| crystal | symmetry | case | observed | functional | result |
|---|---|---|---|---|---|
| orthorhombic lanthanum bismuth copper sulfide La$_{2}$BiCuS$_{5}$ | Pnma | - | - | r2SCAN | rigidity modulus 35 GPa; E 91 GPa |
| TiPt6In | P4/mmm | - | - | r2SCAN | optical absorption per unit volume of a small spherical particle in water between 400 and 700 nm 8.3 μm²/μm³; optical absorption per unit volume of a small spherical particle in water between 700 and 1350 nm 2.7 μm²/μm³ |
| tetragonal Nb-Fe-Pt-Sn compound Nb$_{2}$FePtSn$_{2}$ | I-42d | - | - | HSE06 with spin–orbit coupling | number density of carriers of each sign without doping at 600 K 5e+15 per cm³; number density of carriers of each sign without doping at 900 K 3.4e+17 per cm³ |
| rhombohedral sodium samarium telluride NaSmTe$_{2}$ | R-3m | conduction electrons | - | HSE06 | largest ratio of power factor to scattering time at room temperature 12 ×10¹⁰ W/(m K² s); largest ratio of power factor to scattering time at 600 K 32 ×10¹⁰ W/(m K² s); largest ratio of power factor to scattering time at 900 K 57 ×10¹⁰ W/(m K² s) |
| monoclinic KBaB$_{5}$O$_{9}$ | P2$_{1}$/c | - | - | r2SCAN | formation energy per atom -2.74 eV atom⁻¹ |
| rhombohedral Ba-Rh-In-Sn compound BaRhInSn | R3m | - | - | PBEsol | Debye temperature from elastic wave velocities 198.7 K |
| Co21B6Sb2 | Fm-3m | - | - | r2SCAN | imaginary part of the dielectric function at 633 nm 21 |
| tetragonal BeZnGe$_{2}$As$_{4}$ | I-4 | Ge 3d5/2 core-level photoemission | - | HSE06 | binding energy with respect to the top of the valence band 29.36 eV |
| tetragonal V-Mn-Ga compound VMnGa | I4mm | uniaxial strain ε = -1.5% along [001] | - | PBEsol | density of states within about 0.2 eV of the Fermi energy 1.053 states/eV per atom; avg. Fermi velocity v$_{F}$ 2.088 10⁵ m/s; energy difference ΔE with respect to the unstrained lattice 1.800 meV/atom; axial stress under uniaxial loading (tensile positive) -3.087 GPa |
| tetragonal cadmium beryllium telluride CdBeTe$_{2}$ | I-42d | H$_{i}$ defect | - | DD-RSH-CAM | (+1/−1) transition level above the valence band 1.14 eV; (+1/−1) transition level below the conduction band 1.87 eV |
| rhombohedral LiCa$_{3}$SbO$_{6}$ | R-3c | holes | - | HSE06 with spin–orbit coupling | 900 K Seebeck coefficient when doped to 1e+18 carriers per cubic centimeter 868 μV/K; 900 K Seebeck coefficient when doped to 1e+19 carriers per cubic centimeter 670 μV/K; 900 K Seebeck coefficient when doped to 1e+20 carriers per cubic centimeter 472 μV/K; 900 K Seebeck coefficient when doped to 1e+21 carriers per cubic centimeter 274 μV/K |
| monoclinic barium chromium hafnium oxide Ba$_{3}$CrHf$_{2}$O$_{9}$ | C2/m | - | - | r2SCAN+U | √⟨u_a²⟩ of Hf at 298 K 0.052 Å; rms vibrational amplitude of Hf in the b direction at 298 K 0.054 Å; rms displacement of Hf along c at 298 K 0.052 Å; √⟨u_a²⟩ of O at 298 K 0.079 Å; rms vibrational amplitude of O in the b direction at 298 K 0.080 Å; rms displacement of O along c at 298 K 0.079 Å |
| corundum vanadium sesquioxide | - | - | ordered moment 1.2 μB (for V) | r2SCAN | density of states within about 0.2 eV of the Fermi energy 0.500 states/eV per atom; spin polarization ratio near the Fermi energy 100 %; maximum local spin moment 1.659 μ_B |
| triclinic C$_{6}$H$_{3}$I$_{2}$NTe$_{3}$ | P-1 | - | - | r2SCAN+D3(BJ) | volume per atom 19.6 Å^3/atom |
| Pt2HfGe | Cmcm | - | - | r2SCAN | EFG asymmetry (Hf) 0.44; principal EFG component V$_{zz}$ at the Ge site -0.23 ×10²¹ V/m² |
| rhombohedral CdIn$_{4}$As$_{4}$Se | R3m | - | - | HISS | theoretical minimum vertical band gap 0.684 eV |